- Sr6YMn(BO3)6 (P-1), neutral Mn-site vacancy, manganese chemical potential at its upper limit: r²SCAN+U ΔM_net -7 Bohr magnetons
- Li2Ag2TiS4 (C222): r²SCAN electron band mass 1.57 mₑ
- Sc11Ni8Bi11(001) surface (C2): r²SCAN (remark: on (001), C next to Ni, H to Ni and Sc) r2SCAN final-state (FS) energy of CH4 split into neighbouring adsorbates 0.01 eV
- KLiSb2Cl8 (P-1): r²SCAN+rVV10 electric field gradient Vzz at K -2.23 ×10²¹ V/m², potassium electric field gradient (EFG) asymmetry parameter 0.25, absolute value of the nuclear quadrupole coupling constant of potassium 3.25 MHz, highest-frequency K NQR line 1.64 MHz, electric field gradient Vzz at Li 0.117 ×10²¹ V/m², lithium electric field gradient (EFG) asymmetry parameter 0.77
- RbLiCoO3 (Cmcm): r²SCAN+U convex hull distance ΔE_hull 100 meV per atom, crystal density 4.43 g/cm^3
- Mg15NiO16 (R-3m): r²SCAN+U (remark: the magnetic order is undecided) site magnetic moment (max.) 1.69 Bohr magnetons, Js 0.08 T, energy of the lowest non-ferromagnetic order relative to the ferromagnetic state 0.0 meV per magnetic atom
- NaTlSnF6 (P312): r²SCAN electron band mass 0.74 mₑ
- InAl3P3Sb (Pmm2), keeping the GaAl3P3Sb lattice: SG4 theoretical band gap Eg 0.56 eV
- K4CdBi2 (R-3m): r²SCAN incompressibility 12 GPa
- SmPt4B(10-12) surface (P6/mmm): r²SCAN vacuum work function 4.56 eV
- MgGe(SO4)3 (R3c): r²SCAN shear modulus μ 35.8 GPa, Young's modulus E 93.0 GPa, negative ratio of transverse to axial strain 0.30, crystal density 2.95 g/cm^3, inverse volume compressibility 66.1 GPa, universal anisotropy index A^U 3.0
- KBrF4 (I4/mcm), neutral F interstitial, 24-atom supercell, referenced to the pure elements: r²SCAN+D4 (remark: doubtful: it includes the strain energy of another functional's geometry) E_form 0.19 eV
- Ti5Zn4Al (P4/mmm), (110) surface, 5.9 Å film: PBEsol density of states N(E) averaged over approximately EF ± 0.2 eV 1.318 states/eV per atom, maximum local spin moment 0.000 Bohr magnetons
- TaF5 (C2/m): r²SCAN+rVV10 m*h (5° off [10−1]) 14 mₑ, hole eff. mass (20° from ab-plane normal) 34 mₑ
- La3CoGaS7 (P6_3): r²SCAN convex hull distance ΔE_hull 3 meV per atom, E_coh 5.18 eV atom⁻¹, crystal density 4.67 g/cm^3
- Sr2AgBiO6 (P2_1/c): r²SCAN rms vibrational amplitude of Bi in the a direction at 298 K 0.075 Å, rms displacement of Bi along the b axis at 298 K 0.066 Å, u_rms of Bi along c at 298 K 0.079 Å, rms vibrational amplitude of O in the a direction at 298 K 0.102 Å, rms displacement of O along the b axis at 298 K 0.100 Å, u_rms of O along c at 298 K 0.108 Å
- Cs2RaAm2O7 (I4/mmm): r²SCAN electron DOS effective mass 19 mₑ, NC (300 K) 2.1e+21 cm^-3, CB1–CB2 separation within the CBM spin channel 0.00 eV, effective mass of a hole (m*h) 5.4 mₑ, hole DOS effective mass 11 mₑ, 300 K effective density of valence-band states NV 9e+20 cm^-3
- Be3SiB2 (P42/nmc): r²SCAN crystal density 2.48 g/cm^3, E_compound − E_competing phases 5 meV per atom, E_coh 4.80 eV atom⁻¹
- Mg3TiAg4 (P4/mmm): SOGGA formation enthalpy -0.12 eV atom⁻¹
- CaLaCu2 (P6_3/mmc): r²SCAN spectral position of the reflectivity minimum 490 nm, reflectivity at the dip wavelength 41 %
- Rb2MgAlGe2(001) surface (P-4m2): RPBE adsorption energy of intact H2O (RPBE) -0.41 eV
- Ra3CoNb2O9 (P-3m1): r²SCAN+U convex hull distance ΔE_hull 0.0 meV per atom, crystal density 8.26 g/cm^3, formation energy per atom including spin-orbit coupling -2.962 eV atom⁻¹
- C14H14IN3O3S (P-1): r²SCAN + SOC spin splitting of the valence band 0.00 meV, valence-band linear Rashba/Dresselhaus spin-splitting coefficient 0.00 eV Å, conduction-band spin splitting 0.00 meV, linear spin-splitting coefficient of the conduction band 0.00 eV Å
- Na3Bi (Fm-3m): r²SCAN+rVV10 electron band mass 0.04 mₑ
- Zn4(P2S6)3 (C2/m): r²SCAN+rVV10 rms vibrational amplitude of S in the a direction at 298 K 0.134 Å, rms displacement of S along the b axis at 298 K 0.142 Å, u_rms of S along c at 298 K 0.146 Å
- Ba2Ag2TeSe2 (C2/m): r²SCAN + SOC spin splitting of the valence band 0.00 meV, valence-band linear Rashba/Dresselhaus spin-splitting coefficient 0.00 eV Å, conduction-band spin splitting 0.00 meV, linear spin-splitting coefficient of the conduction band 0.00 eV Å
- Hf2TiNi3PdAs4 (Pm): r²SCAN average Bader volume of Hf 13.4 Å³, average Bader volume of Ti 10.4 Å³, average Bader volume of Ni 12.9 Å³, average Bader volume of Pd 18.5 Å³, average Bader volume of As 20.5 Å³
- A15 Ta3Au (Pm-3n), uniaxial strain ∥ [001]: +1%, transverse dimensions constant: PBEsol+SOC density of states N(E) averaged over approximately EF ± 0.2 eV 1.366 states/eV per atom
- Pr4NS3Cl3(10-10) surface (P6_3mc), S termination above 2 Cl, from the bulk band edges: r²SCAN (remark: 4f levels left out) E_vac − E_VBM 6.13 eV
- FrRbBr2 (R-3m): r²SCAN+rVV10 convex hull distance ΔE_hull 34 meV per atom, crystal density 4.34 g/cm^3, formation energy per atom including spin-orbit coupling -1.954 eV atom⁻¹
- TlDyS2 (R-3m), holes: r²SCAN + SOC maximum S²σ/τ at 300 K 2.9 ×10¹⁰ W/(m K² s), maximum S²σ/τ at 600 K 7.9 ×10¹⁰ W/(m K² s), maximum S²σ/τ at 900 K 15 ×10¹⁰ W/(m K² s)
- Fe2ZrO5 (Cmcm), at 300 K: r²SCAN+U median heat-carrier MFP 65 nm, median group velocity of heat-carrying phonons 3.3 km/s, median relaxation time τ of the heat carriers 16 ps